Computed values

KCoUSe3 (space group #63), evaluated at temperature T = 300 K
functional: r²SCAN+rVV10
size of cubic forces relative to harmonic forces in per cent for classical thermal motion: 22
% of heat-carrying phonon scattering from 4ph processes: 11
coherences' conductivity κC as a percentage of total lattice thermal conductivity: 4

InAsO4 (space group #88)
functional: LDA
c33: 196.2 GPa
c44: 39.39 GPa
Poisson's ratio (Hill): 0.356
polycrystalline P-wave velocity: 6.105 km s⁻¹
aggregate shear-wave velocity VS: 2.887 km s⁻¹
Debye temperature ΘD from the average sound velocity: 439.1 K

CsAgCu2Cl4 (space group #23)
functional: r²SCAN+rVV10 shifted to the HSE06 gap
direct absorption edge (α = 1 μm⁻¹): 4.43 eV
computed absorption edge offset above Eg: 0.89 eV
direct absorption edge (α = 10 μm⁻¹): 4.91 eV
direct absorption coefficient at 589 nm: 0.00 per μm
η_max of an ideal 0.5 μm thick solar cell (direct transitions only): 0.0 %

Mn2FeZn (space group #216)
functional: PBEsol
remark: doubtful
lowest optical-branch frequency at the BZ center (negative for an imaginary mode): 128.6 cm⁻¹

Ni4Ag3In3 (space group #164), point defect C_i^{0}, 30-atom supercell, referenced to the pure elements
functional: LDA
remark: doubtful: it includes the strain energy of another functional's geometry
defect formation energy: 0.60 eV

Pm-3m TbZn(110) on Pnma SnS(100)
functional: r²SCAN+rVV10 with HSE06 band edges
remark: this method failed a lab check: a barrier's change between two metals on one substrate; 4f levels left out
Schottky barrier height for holes: 1.00 eV

RbInVBr6 (space group #163)
functional: r²SCAN+U+rVV10
volume per atom: 34.2 Å3/atom

Ta7Fe17Al8 (space group #225)
functional: r2SCAN
crystallographic density Dx: 10.14 g/cm³
energy above the lowest-energy combination of other phases: 47 meV atom⁻¹
cohesive energy Ec: 5.35 eV/atom
density of states at the Fermi level: 0.28 per eV per atom

Zr3FeSi3 (space group #12)
functional: r2SCAN
max. atomic-sphere spin moment ms: 1.88 Bohr magnetons

Tl2MoS4 (space group Pnma)
functional: r²SCAN+rVV10
volume per atom: 27.1 Å3/atom

Au2(SeO3)2(SeO4) (space group #36)
functional: r²SCAN and r²SCAN+rVV10
largest electro-optic tensor element rij: 1.84 pm/V
max. electro-optic FOM (n³r): 11.5 pm/V
max. EO figure of merit n³r/εr (εr parallel to the field): 2.66 pm/V

La2Rh2PtSi3 (space group #38)
functional: HSE06
computed Eg: 0.00 eV

LiInRh4O8 (space group F-43m), electrons
functional: HSE06 with spin–orbit coupling
maximum S²σ/τ at 300 K: 9.0 ×10¹⁰ W/(m K² s)
maximum S²σ/τ at 600 K: 24 ×10¹⁰ W/(m K² s)
maximum S²σ/τ at 900 K: 41 ×10¹⁰ W/(m K² s)

CdCoF6 (space group #148)
functional: r²SCAN+U
max. atomic-sphere spin moment ms: 0.91 Bohr magnetons

rhombohedral Sb(0001) grown on tetragonal AuI(001)
functional: r²SCAN+rVV10
shortest interatomic distance across the interface: 3.70 angstrom
interface dipole potential step ΔV: 0.09 eV

SrZnGeS4 (space group #82)
functional: PBEsol
hole effective mass mh* harmonically averaged over directions: 1.434 m_e
isotropic shear modulus μ (Hill approximation): 21.09 GPa
E_Hill: 52.96 GPa
c11: 66.83 GPa
c12: 21.75 GPa

SrMnRhP2 (space group I-4m2)
functional: r2SCAN
max. atomic-sphere spin moment ms: 3.07 Bohr magnetons

VNi2Cu (space group #123)
functional: r2SCAN
width of the energy range where the principal components of Re ε differ in sign: 0.00 eV
average interband ε₂ between 800 and 2500 nm: 50

ordered Ta0.5Nb0.5GeAs (space group #99)
functional: r2SCAN
remark: metallic, and in good metals electrons carry most of the heat
B/G: 1.54
compressional wave velocity: 5.55 km s⁻¹
transverse speed of sound: 3.28 km s⁻¹
vm: 3.63 km s⁻¹
Debye temp.: 421 K
minimum lattice thermal conductivity κ_min: 1.0 W m-1 K-1

La2ZnSi (space group P21/m)
functional: OFR2
density of states N(E) averaged over approximately EF ± 0.2 eV: 0.858 states/eV per atom

RaEuFe2O5 (space group #139)
functional: r²SCAN+U
E_f: -2.40 eV/atom

TiTa3Ge2C2 (space group #156)
functional: r2SCAN
ε1 at 633 nm: 1.3
ε″(633 nm): 18

zinc-blende CdTe (space group F-43m), F on Te's site next to a vacancy of Cd
functional: HSE06
pair binding energy (positive = bound) for p-type limit, EF = Ev: 0.69 eV
pair binding energy (positive = bound) for EF = Ev + Eg/2: 1.10 eV
pair binding energy (positive = bound) for n-type limit, EF = Ec: 1.01 eV
pair binding energy (positive = bound) for neutral pair from neutral constituents: 1.72 eV

ScFe3Ge2 (space group #194)
functional: r2SCAN
reflectivity (450 nm): 45 %
reflectivity (550 nm): 56 %
reflectivity (633 nm): 58 %
reflectivity (650 nm): 59 %

monoclinic Ba2MgSi2O7, point defect Si_Mg
functional: r²SCAN with HSE06 band edges
remark: further charges may be stable
(2+/0) defect level above the top of the valence band: 4.81 eV
(2+/0) defect level below the bottom of the conduction band: 1.44 eV

chalcopyrite AgInS2 (space group #122), (001) in-plane biaxial strain of +2.25%
functional: HSE06
computed Eg: 1.54 eV
measured: unstrained AgInS2 (chalcopyrite, I-42d): band gap 1.9 eV (direct, at unspecified low temperature, electroreflectance)

cubic MgO(100) grown on hexagonal SrCuAs(10-10)
functional: r²SCAN+rVV10
ideal work of separation (W_sep): 0.621 J/m2
shortest interatomic distance across the interface: 2.04 angstrom
interface dipole potential step ΔV: -0.985 eV

Bi2ZrO5 (space group #62)
functional: r2SCAN
Δa/a (%) per 1% ΔV/V: 0.25
percent change in lattice parameter b per 1% change in volume: 0.21
percentage change in lattice constant c for a volume change of 1%: 0.54

Ag2USb2S6 (space group #12)
functional: r2SCAN
closest Ag–S contact distance: 2.61 angstrom
closest Sb–S contact distance: 2.63 angstrom
closest U–S contact distance: 2.66 angstrom

Li3Ni5O10 (space group P1)
functional: r²SCAN+U
compression modulus: 110 GPa

CaBiInCl6 (space group P-31c)
functional: r²SCAN+rVV10
m*_DOS (electrons): 4.6 m_e
300 K effective density of conduction-band states NC: 2.5e+20 per cm³
energy separation to the next conduction band: 0.00 eV
mh*: 1.8 m_e
hole density-of-states effective mass: 1.6 m_e
valence band effective density of states Nv at 300 K: 5.2e+19 per cm³

α-SnSe (space group Pnma), Se on Sn's site, in the growth that favours it most
functional: r²SCAN+rVV10 with HSE06 band edges
remark: further charges may be stable
formation energy in the +2 charge state with the Fermi level at the valence band maximum: 2.00 eV
formation energy in the 0 charge state with the Fermi level at the valence band maximum: 1.74 eV
formation energy in the -1 charge state with the Fermi level at the valence band maximum: 2.52 eV
formation energy in the -2 charge state with the Fermi level at the valence band maximum: 3.07 eV